Simulation summary

| formula | symmetry | theory | remark | result |
|---|---|---|---|---|
| Ba2Ni5Si4 | C2/m | r2SCAN | - | elastic constant (C46) -15.0 GPa |
| Hf15SiO32 | P1 | r2SCAN | - | elastic constant (C45) -20.9 GPa; elastic constant (C46) 1.9 GPa; elastic constant (C56) 5.0 GPa |
| Bi2GeO5 | Cm | r2SCAN | - | elastic constant (C44) 8.9 GPa; elastic constant (C55) 25.1 GPa; elastic constant (C66) 42.3 GPa; elastic constant (C15) -21.8 GPa; elastic constant (C25) -2.4 GPa; elastic constant (C35) -20.6 GPa |
| MgGa2S4 | I-4 | r2SCAN | - | elastic constant (C16) -2.7 GPa |
| HfAu5 | C2/m | r2SCAN | - | elastic constant (C11) 209 GPa; elastic constant (C12) 146 GPa; elastic constant (C13) 121 GPa; elastic constant (C22) 188 GPa; elastic constant (C23) 135 GPa; elastic constant (C33) 156 GPa |
| Sc2IrAgGa4 | Amm2 | r2SCAN | - | elastic constant (C44) 40.6 GPa; elastic constant (C55) 65.4 GPa; elastic constant (C66) 84.4 GPa |
| β-Cu4Ti | - | r2SCAN | - | elastic constant (C11) 260 GPa; elastic constant (C12) 89.3 GPa; elastic constant (C13) 132 GPa; elastic constant (C22) 290 GPa; elastic constant (C23) 88.5 GPa; elastic constant (C33) 275 GPa |
| Ta2SrO6 | P4/mmm | r2SCAN | - | elastic constant (C11) 455 GPa; elastic constant (C12) 67.5 GPa; elastic constant (C13) 118 GPa; elastic constant (C33) 437 GPa; elastic constant (C44) 60.5 GPa; elastic constant (C66) 93.1 GPa |
| NbOIBr2 | C2 | r2SCAN+rVV10 | - | elastic constant (C46) 1.1 GPa |
| Ta4GeB | P4/mcc | r2SCAN | - | elastic constant (C11) 409 GPa; elastic constant (C12) 137 GPa; elastic constant (C13) 153 GPa; elastic constant (C33) 385 GPa; elastic constant (C44) 163 GPa; elastic constant (C66) 165 GPa |
| PtCaSb | Pnma | r2SCAN | - | elastic constant (C44) 50.9 GPa; elastic constant (C55) 41.1 GPa; elastic constant (C66) 31.2 GPa |
| ScNi8P2 | C2/m | r2SCAN | - | elastic constant (C44) 107 GPa; elastic constant (C55) 99.8 GPa; elastic constant (C66) 86.1 GPa; elastic constant (C15) 6.4 GPa; elastic constant (C25) -6.3 GPa; elastic constant (C35) 30.0 GPa |
| Hf3C2O | C2/m | r2SCAN | - | elastic constant (C44) 163 GPa; elastic constant (C55) 151 GPa; elastic constant (C66) 162 GPa; elastic constant (C15) 2.5 GPa; elastic constant (C25) 11.0 GPa; elastic constant (C35) -11.7 GPa |
| C12H12N2O16Yb2 | P-1 | r2SCAN+rVV10 | - | elastic constant (C44) 29.3 GPa; elastic constant (C55) 21.9 GPa; elastic constant (C66) 34.4 GPa; elastic constant (C14) 5.3 GPa; elastic constant (C15) -20.2 GPa; elastic constant (C16) -6.9 GPa |
| ScY3Ca4Se8 | R-3m | r2SCAN | - | elastic constant (C11) 121 GPa; elastic constant (C12) 32.2 GPa; elastic constant (C13) 45.9 GPa; elastic constant (C33) 108 GPa; elastic constant (C44) 56.8 GPa; elastic constant (C14) -19.3 GPa |
| Al2CuRu | Cmme | r2SCAN | elastically unstable | elastic constant (C44) 89.2 GPa; elastic constant (C55) -29.0 GPa; elastic constant (C66) 115 GPa |
| ZrScSe | Cmcm | r2SCAN | - | elastic constant (C44) 47.2 GPa; elastic constant (C55) 32.3 GPa; elastic constant (C66) 68.3 GPa |
| Ga6Zn6Ca | Immm | r2SCAN | - | elastic constant (C11) 76.8 GPa; elastic constant (C12) 63.6 GPa; elastic constant (C13) 55.7 GPa; elastic constant (C22) 100 GPa; elastic constant (C23) 59.4 GPa; elastic constant (C33) 99.8 GPa |
| InLa2Si2 | Pbam | r2SCAN | - | elastic constant (C44) 64.0 GPa; elastic constant (C55) 50.0 GPa; elastic constant (C66) 35.9 GPa |
| Al5NiZr2 | Pbam | r2SCAN | - | elastic constant (C11) 238 GPa; elastic constant (C12) 51.3 GPa; elastic constant (C13) 70.9 GPa; elastic constant (C22) 241 GPa; elastic constant (C23) 69.1 GPa; elastic constant (C33) 224 GPa |
| ordered Sr0.75Ca0.25Te | Cmmm | r2SCAN+rVV10 | - | elastic constant (C11) 68.2 GPa; elastic constant (C12) 11.5 GPa; elastic constant (C13) 33.7 GPa; elastic constant (C22) 90.4 GPa; elastic constant (C23) 11.6 GPa; elastic constant (C33) 67.9 GPa |
| InSc2Si2 | P4/mbm | r2SCAN | - | elastic constant (C11) 157 GPa; elastic constant (C12) 72.2 GPa; elastic constant (C13) 56.7 GPa; elastic constant (C33) 159 GPa; elastic constant (C44) 77.8 GPa; elastic constant (C66) 58.0 GPa |
| Ga2MgTe3Se | P1 | r2SCAN+rVV10 | - | elastic constant (C11) 49.0 GPa; elastic constant (C12) 21.4 GPa; elastic constant (C13) 29.1 GPa; elastic constant (C22) 48.6 GPa; elastic constant (C23) 28.9 GPa; elastic constant (C33) 48.8 GPa |
| ZnSb2F8 | C2/m | r2SCAN+rVV10 | elastically unstable | elastic constant (C11) 67.3 GPa; elastic constant (C12) 12.8 GPa; elastic constant (C13) 29.9 GPa; elastic constant (C22) 160 GPa; elastic constant (C23) 33.1 GPa; elastic constant (C33) 51.2 GPa |